DFT results

Compound  Space group  Method  Unit cell volume (Z = 1) [Å³]
HfZrTiN₃  P3m1, no. 156  mBEEF  65.61